| crystal | symmetry | system | theory | result | experiment |
|---|---|---|---|---|---|
| Ga2SiTe | I-42d | temperature: 300 | Boltzmann equation in r²SCAN+rVV10 | average κ$_{L}$ at 300 K (BTE, r2SCAN) 12.26 W/m-K; lowest directional κ$_{L}$ at 300 K (r2SCAN, phonon BTE) 11.25 W/m-K; ratio of maximum to minimum directional lattice thermal conductivity at 300 K from the Boltzmann transport equation with the r2SCAN functional 1.13; mean phonon Γ/ω at 300 K (r2SCAN BTE) 0.59 %; fractional contribution of intermode tunnelling to κ$_{ph}$ at T = 300 K from the phonon Boltzmann equation in r2SCAN 0.97 % | - |
| KInSb$_{4}$ | C2 | temperature: 300 | Boltzmann equation in r²SCAN+rVV10 | average κ$_{L}$ at 300 K (BTE, r2SCAN) 1.03 W/m-K; lowest directional κ$_{L}$ at 300 K (r2SCAN, phonon BTE) 0.39 W/m-K; ratio of maximum to minimum directional lattice thermal conductivity at 300 K from the Boltzmann transport equation with the r2SCAN functional 4.36; mean phonon Γ/ω at 300 K (r2SCAN BTE) 2.80 %; fractional contribution of intermode tunnelling to κ$_{ph}$ at T = 300 K from the phonon Boltzmann equation in r2SCAN 5.00 % | - |
| LiMgTa$_{2}$O$_{4}$F | P-6c2 | temperature: 300 | Boltzmann equation in r²SCAN | average κ$_{L}$ at 300 K (BTE, r2SCAN) 13.56 W/m-K; lattice thermal conductivity along the least conductive direction at 300 K (r2SCAN) 3.67 W/m-K; ratio of the largest to the smallest principal lattice thermal conductivity at 300 K calculated with r2SCAN 5; mean phonon Γ/ω (r2SCAN, 300 K) 1.7 %; fractional contribution of intermode tunnelling to κ$_{ph}$ at T = 300 K from the phonon Boltzmann equation in r2SCAN 4.01 % | - |
| pyrochlore AlF$_{3}$ | - | temperature: 300 | Boltzmann equation in r²SCAN | average κ$_{L}$ at 300 K (BTE, r2SCAN) 13.97 W/m-K; lattice thermal conductivity along the least conductive direction at 300 K (r2SCAN) 14.0 W/m-K; ratio of maximum to minimum directional lattice thermal conductivity at 300 K from the Boltzmann transport equation with the r2SCAN functional 1.00; mean phonon Γ/ω at 300 K (r2SCAN BTE) 1.00 %; fractional contribution of intermode tunnelling to κ$_{ph}$ at T = 300 K from the phonon Boltzmann equation in r2SCAN 5.43 % | AlF3 (phase not stated): thermal conductivity 0.31 W/(m K) (cross-plane, 0.194-0.544 um film on sapphire) |
| AlN | P4$_{2}$/mnm | temperature: 300, grain: 20 | Boltzmann equation in r²SCAN | average κ$_{L}$ at 300 K (BTE, r2SCAN) 251.21 W/m-K; lowest directional κ$_{L}$ at 300 K (r2SCAN, phonon BTE) 216.47 W/m-K; ratio of maximum to minimum directional lattice thermal conductivity at 300 K from the Boltzmann transport equation with the r2SCAN functional 1.48; mean phonon Γ/ω at 300 K (r2SCAN BTE) 0.23 %; fractional contribution of intermode tunnelling to κ$_{ph}$ at T = 300 K from the phonon Boltzmann equation in r2SCAN 0.13 %; average lattice thermal conductivity at 300 K for a grain size of 20 nm (r2SCAN) 28.7 W/m-K | AlN (P63mc): thermal conductivity 260 W/(m K) (substrate ceramic) |
| Ca7Sn2Bi2 | R-3m | temperature: 300 | Boltzmann equation in r²SCAN | average κ$_{L}$ at 300 K (BTE, r2SCAN) 1.63 W/m-K; lowest directional κ$_{L}$ at 300 K (r2SCAN, phonon BTE) 1.32 W/m-K; ratio of maximum to minimum directional lattice thermal conductivity at 300 K from the Boltzmann transport equation with the r2SCAN functional 1.36; mean phonon Γ/ω at 300 K (r2SCAN BTE) 2.52 %; fractional contribution of intermode tunnelling to κ$_{ph}$ at T = 300 K from the phonon Boltzmann equation in r2SCAN 12.02 % | - |
| ordered Ge$_{0.1}$Si$_{0.9}$C | P3m1 | temperature: 300 | Boltzmann equation in r²SCAN | average κ$_{L}$ at 300 K (BTE, r2SCAN) 224.97 W/m-K; lattice thermal conductivity along the least conductive direction at 300 K (r2SCAN) 121.98 W/m-K; ratio of the largest to the smallest principal lattice thermal conductivity at 300 K calculated with r2SCAN 2.3; mean phonon Γ/ω (r2SCAN, 300 K) 0.1 %; fractional contribution of intermode tunnelling to κ$_{ph}$ at T = 300 K from the phonon Boltzmann equation in r2SCAN 0.07 % | - |
| In$_{2}$Al$_{2}$GeTe$_{4}$ | C2 | temperature: 300 | Boltzmann equation in r²SCAN+rVV10 | average κ$_{L}$ at 300 K (BTE, r2SCAN) 4.30 W/m-K; lowest directional κ$_{L}$ at 300 K (r2SCAN, phonon BTE) 3.80 W/m-K; ratio of maximum to minimum directional lattice thermal conductivity at 300 K from the Boltzmann transport equation with the r2SCAN functional 1.29; mean phonon Γ/ω at 300 K (r2SCAN BTE) 1.00 %; fractional contribution of intermode tunnelling to κ$_{ph}$ at T = 300 K from the phonon Boltzmann equation in r2SCAN 1.00 % | - |